Simulation summary

When Li2CrSe2 (P-4m2) is calculated with DFT-LDA (remark: another spin order may be lower), the total magnetic moment per formula unit is 4.00 μB.

When RbTlO2 (R-3m) is calculated with HSE06 hybrid DFT, the total magnetic moment per formula unit is 0.00 μB.